formula  symmetry  functional  result
La2YIr3Sn3  Amm2  PBE  unit-cell volume (Z = 2) 409.3 Å³
Na2Mg2AsSb  P4mm  PBEsol+D3  unit-cell volume 144.6 Å³; number of atoms in the cell 6
barium boride  Pm-3m  PBE  volume of the conventional unit cell 77.63 Å³; number of atoms in the cell 7
Ge2PBr  Pmn21  LDA  unit cell volume 173.8 Å³; number of formula units Z 2; volume per atom 21.72 Å³